According to HSE, In2Si2S3O3 (space group P1) (uniaxial strain ∥ [001]: +2%) has a largest Si–ligand distance in the first coordination shell of 1.647 Å and an average transverse strain of -0.488 %.